r2SCAN+U run on Mn2TiO4 (manganese orthotitanate) (P4_322), calculated at 600 K finished: median MFP of heat-carrying phonons = 41 nm, v_median of heat-carrying phonons = 3.6 km s⁻¹, κ-weighted median phonon relaxation time = 10 ps